DFT results

Compound & Space group & Theory & Result \\
\hline
Cu7Ga5 & P-1 & r2SCAN & mean atomic volume 12.9 Å³/atom \\
monoclinic BaCuPdF$_{6}$ & C2, No. 5 & HSE06 & calculated bandgap 4.10 eV \\
rhombohedral Ca$_{2}$RhZn$_{3}$ & R$\bar{3}$m, No. 166 & r2SCAN & real dielectric function ε$_{1}$(633 nm) -8.6; optical dielectric constant (imaginary part, 633 nm) 13 \\
monoclinic Ni$_{4}$Cu$_{2}$Si$_{7}$ & C2/m, No. 12 & r2SCAN & unscreened plasma energy of the conduction electrons 4.20 eV; minimum principal-axis bare plasma energy ħω_p,min 2.46 eV; energy of the lowest plasmon mode 19.18 eV; solar absorptance of an opaque sample 44 %; VLT (10 nm film) 24 %; width of the photon-energy range with hyperbolic dispersion 0.00 eV \\